DFT results

compound  symmetry  theory  result
Bi2AlSe2BrCl4  P-1  r2SCAN+rVV10  mdh* 1.7 mₑ; effective density of states at the valence band edge at 300 K 5.5e+19 per cm³; energy offset between the first and second valence bands 0.59 eV
ZnMnIn4S8  Cm  r2SCAN+rVV10  mdh* 3.8 mₑ; effective density of states at the valence band edge at 300 K 1.8e+20 per cm³; valence-band separation Ev1 − Ev2 within the VBM spin channel 0.10 eV
C6H8Ag2N4O6S  P-1  r2SCAN+rVV10  mdh* 9.2 mₑ; effective density of states at the valence band edge at 300 K 7e+20 per cm³; energy offset between the first and second valence bands 0.05 eV
BaC2S2O6F6  C2/c  r2SCAN+rVV10  mdh* 14 mₑ; effective density of states at the valence band edge at 300 K 1.3e+21 per cm³; energy offset between the first and second valence bands 0.04 eV
BeCN2  Cm  r2SCAN+rVV10  mdh* 3.2 mₑ; effective density of states at the valence band edge at 300 K 1.4e+20 per cm³; energy offset between the first and second valence bands 1.51 eV
C2H3CuN4  P21/c  r2SCAN+rVV10  mdh* 6.1 mₑ; effective density of states at the valence band edge at 300 K 3.8e+20 per cm³; energy offset between the first and second valence bands 0.01 eV
Nb2SiSe4  P21/c  r2SCAN+rVV10  mdh* 1.7 mₑ; effective density of states at the valence band edge at 300 K 5.7e+19 per cm³; energy offset between the first and second valence bands 0.00 eV
FeAlO2Cl2  Pmm2  r2SCAN+U+rVV10  mdh* 4.4 mₑ; effective density of states at the valence band edge at 300 K 2.3e+20 per cm³; valence-band separation Ev1 − Ev2 within the VBM spin channel 0.31 eV
YSbI6  C2  r2SCAN+rVV10  mdh* 3.2 mₑ; effective density of states at the valence band edge at 300 K 1.4e+20 per cm³; energy offset between the first and second valence bands 0.34 eV
C11H11NO5Zn  P-1  r2SCAN+rVV10  mdh* 12 mₑ; effective density of states at the valence band edge at 300 K 1.1e+21 per cm³; energy offset between the first and second valence bands 0.00 eV
Sb2Se  P1  r2SCAN+rVV10  mdh* 1.2 mₑ; effective density of states at the valence band edge at 300 K 3.2e+19 per cm³; energy offset between the first and second valence bands 0.34 eV
Bi3InS6  P21/m  r2SCAN+rVV10  mdh* 0.75 mₑ; effective density of states at the valence band edge at 300 K 1.6e+19 per cm³; energy offset between the first and second valence bands 0.84 eV
TlF  Pbcm  r2SCAN+rVV10  mdh* 5.1 mₑ; effective density of states at the valence band edge at 300 K 2.9e+20 per cm³; energy offset between the first and second valence bands 0.00 eV
Sr2Sn(Se4)(OH)6·6H2O  P-1  r2SCAN+rVV10  mdh* 3.7 mₑ; effective density of states at the valence band edge at 300 K 1.8e+20 per cm³; energy offset between the first and second valence bands 0.72 eV
TlBr4  C2/m  r2SCAN+rVV10  mdh* 5.9 mₑ; effective density of states at the valence band edge at 300 K 3.6e+20 per cm³; energy offset between the first and second valence bands 0.10 eV
ordered RhSBr0.5Cl0.5  Cm  r2SCAN+rVV10  mdh* 2.8 mₑ; effective density of states at the valence band edge at 300 K 1.2e+20 per cm³; energy offset between the first and second valence bands 0.28 eV